Calculated properties

At the r2SCAN level, hexagonal SrNiZn (P-6m2) (remark: metallic, and in good metals electrons carry most of the heat) shows a ratio of bulk modulus to shear modulus of 2.33, a longitudinal sound velocity v_L of 4.00 km/s, a transverse elastic wave velocity v_t of 2.09 km/s, a Debye velocity of 2.34 km/s, a characteristic Debye temperature Θ of 247 K and a glass limit of κ_lat of 0.57 W/(m·K). According to r2SCAN and r2SCAN+rVV10, tetragonal MgBeTe2 (P-4m2) has a static k value of 8.2. At the r2SCAN level, monoclinic Pd8GaBi2 (C2/m) shows a product of resistivity and electron mean free path along the least favourable axis of 18.6 ×10⁻¹⁶ Ω m². At the r2SCAN level, orthorhombic Sc5As4Te (Immm) shows a √⟨u_a²⟩ of Sc at 298 K of 0.083 angstrom, a root-mean-square displacement of scandium atoms along b at 298 K of 0.086 angstrom, a r.m.s. amplitude of thermal vibration of Sc along the c-axis at T = 298 K of 0.083 angstrom, a √⟨u_a²⟩ of As at 298 K of 0.073 angstrom, a root-mean-square displacement of arsenic atoms along b at 298 K of 0.077 angstrom and a r.m.s. amplitude of thermal vibration of As along the c-axis at T = 298 K of 0.074 angstrom. At the r2SCAN+rVV10 with HSE06 band edges level, a Mg dopant on a Ga site in tetragonal Ag2InGaTe4 (I-4) (at the chemical potential limit most favorable to the defect) shows a formation energy E_f of the defect with charge 0 for a Fermi level at the top of the valence band of 0.77 eV and a formation energy E_f of the defect with charge -1 for a Fermi level at the top of the valence band of 0.81 eV. According to r2SCAN, cubic Ca8PtN4 (F-43m) has a static k value of 19.2. At the PET-OMat-S (machine-learned potential) level, monoclinic aluminium sulfide (C2/c) shows a cell volume per atom of 18.2 Å3/atom. At the r2SCAN with spin–orbit coupling level, Rb3P2Cl9 (P-3m1) shows a spin-orbit-induced spin splitting in the valence band of 0.00 meV, a valence-band spin-splitting strength α_v of 0.00 eV Å, a CB spin splitting of 0.00 meV and a spin-splitting parameter α of the conduction band of 0.00 eV Å. At the r2SCAN level, Ag2NbO2(PO4) (C2/m) shows a number of 4d electrons per silver atom in filled states of 9.9, a VBM-referenced center of mass of the occupied Ag 4d partial DOS of -1.30 eV, a number of 4d electrons per niobium atom in filled states of 2.6, a VBM-referenced center of mass of the occupied Nb 4d partial DOS of -4.35 eV, a number of 3p electrons per phosphorus atom in filled states of 1.0 and a VBM-referenced center of mass of the occupied P 3p partial DOS of -6.17 eV. According to r2SCAN, rhombohedral Ag4SnP10 (R3m) (T = 600 K) has a frequency below which phonons contribute 50% of κ_L in 100 nm grains of 40 cm^-1 and a frequency below which phonons contribute 90% of κ_L in 100 nm grains of 142 cm^-1. At the r2SCAN shifted to the HSE06 gap level, α-silver metavanadate shows a direct absorption edge (α = 1 μm⁻¹) of 3.36 eV, a calculated absorption edge offset above E_g of 0.24 eV, a direct absorption edge (α = 10 μm⁻¹) of 3.42 eV, an absorption coefficient at 589 nm from direct transitions of 0.00 per μm and an ideal PCE at 0.5 μm absorber thickness (direct transitions only) of 1.8 %. At the r2SCAN level, triclinic LiAgS4O14 (P-1) shows a density-of-states mass of conduction electrons of 15 mₑ, a conduction band effective density of states N_c at 300 K of 1.5e+21 cm⁻³, an energy separation between the two lowest conduction bands of 4.89 eV, a hole mass of 19 mₑ, a valence-band density-of-states effective mass of 18 mₑ and an effective valence band density of states (300 K) of 2e+21 cm⁻³. According to PBEsol, tau-Hf2Co21B6 has a λ_ep (minority spin) of 0.44 and a minority-spin transport electron-phonon coupling constant of 0.47. At the r2SCAN level, rhombohedral CaPdF6 (R-3) (T = 300 K) shows a median mean free path Λ of thermal energy carriers of 11 nm, a median heat-carrier speed of 2.7 km/s and a median relaxation time of heat-carrying phonons of 5.0 ps. According to r2SCAN, trigonal KCoAu3(CN)6 (P312) has a Co-site μ_spin magnitude (incl. SOC) of 2.61 Bohr magnetons and a net spin magnetic moment including spin–orbit interaction of 3.00 μB per formula unit. According to r2SCAN+rVV10, monoclinic Sb2OF8 (C2/m) has a cell volume per atom of 15.8 Å3/atom. According to r2SCAN+rVV10, the HgCdTe2(112) [zincblende (110)]/cubic ZrO2(110) interface has a W_sep of 0.66 J/m², a shortest distance across the interface of 2.11 angstrom and an interface dipole Δ of 1.49 eV. At the HSEsol level, Al substituting for Zn (next to 4 Ir and 4 Zn) in TaIrZn2 (F-43m) (1 in 16) (remark: doubtful) shows a net spin magnetisation per cell of 0.250 Bohr magnetons and a maximum spin magnetic moment on a single atom of 0.028 Bohr magnetons. At the r2SCAN level, tetragonal Mg2Zn3SeS4 (I-4m2) shows a cell volume per atom of 21.4 Å3/atom. At the HSE06 with spin–orbit coupling level, mobile electrons in orthorhombic BiScO4 (Cmmm) shows a peak τ-scaled power factor σS²/τ at 600 K under the constraint abs(S) ≥ 100 μV K⁻¹ of 6.3 ×10¹⁰ W/(m K² s) and a peak τ-scaled power factor σS²/τ at 900 K under the constraint abs(S) ≥ 100 μV K⁻¹ of 12 ×10¹⁰ W/(m K² s). According to HSE06 with spin–orbit coupling, mobile electrons in monoclinic Sb4Se3S3 (P2_1/m) has a Seebeck coefficient α for a doping density of 1e+18/cm³ at 300 K of -487 μV/K, a Seebeck coefficient α for a doping density of 1e+19/cm³ at 300 K of -290 μV/K, a Seebeck coefficient α for a doping density of 1e+20/cm³ at 300 K of -103 μV/K and a Seebeck coefficient α for a doping density of 1e+21/cm³ at 300 K of -23 μV/K. According to r2SCAN+rVV10, tetragonal Ba2Ga (I4/mmm) has a rigidity modulus of 9.6 GPa, a Young's modulus of 23.9 GPa, a lateral contraction ratio ν of 0.24, a theoretical density of 4.47 g/cm^3, a bulk modulus B of 14.0 GPa and an A_U of 1.3. At the PBEsol level, trigonal Mg2B (P-3m1) shows a cell volume per atom of 15.7 Å3/atom. According to r2SCAN+rVV10, rhombohedral Sb2Te2Se (R3m) has a minimum Sb–Se interatomic distance of 2.83 angstrom and a minimum Sb–Te interatomic distance of 2.98 angstrom. At the HSE06 with spin–orbit coupling level, mobile electrons in rhombohedral Be2(BO3)F (R-3c) shows a max. power factor/τ (T = 600 K) of 9.4 ×10¹⁰ W/(m K² s) and a max. power factor/τ (T = 900 K) of 17 ×10¹⁰ W/(m K² s). According to DD-r2SCANH with spin-orbit coupling, CaHgTi2O6 (P42/nmc) has a calculated band gap of 3.13 eV. According to r2SCAN, monoclinic KSmP4O12 (C2/c) (T = 300 K) has a grain-interior phonon thermal conductivity parallel to a at 100 nm grain size of 1.2 W/(m·K), a phonon thermal conductivity in the b direction inside one 100 nm grain of 1.0 W/(m·K) and a lattice thermal conductivity along the c axis within a single 100 nm grain of 1.0 W/(m·K). At the r2SCAN level, a (221)-oriented surface of cubic ThBi (Pm-3m) shows a WF of 3.50 eV. According to HSEsol+SOC, orthorhombic Nb6AgPd3 (Amm2) has a density of electronic states g(E) within roughly 0.2 eV on either side of the Fermi level of 0.556 states/eV per atom. According to r2SCAN, GaAl3N4 (Cm) has an upper-bound estimate of the polarization reversal barrier E_b of 404 meV per atom, an upper limit on the depth of the polar energy well of 264 meV per atom, an upper limit of the intrinsic coercive field of 161 MV/cm and a nonpolar reference energy per atom above the polar state of 264 meV per atom. According to r2SCAN with spin–orbit coupling, electrons in YBi2InO6 (P21/c) has a Seebeck coefficient α for a doping density of 1e+18/cm³ at 300 K of -616 μV/K, a Seebeck coefficient α for a doping density of 1e+19/cm³ at 300 K of -418 μV/K, a Seebeck coefficient α for a doping density of 1e+20/cm³ at 300 K of -226 μV/K and a Seebeck coefficient α for a doping density of 1e+21/cm³ at 300 K of -64 μV/K. According to r2SCAN, orthorhombic CuNi2Se4 (Cmmm) has a Fermi-level DOS projected onto Cu 3d orbitals (per eV per Cu atom) of 0.23, a Fermi-level DOS projected onto Ni 3d orbitals (per eV per Ni atom) of 0.38 and a Fermi-level DOS projected onto Se 4p orbitals (per eV per Se atom) of 0.36.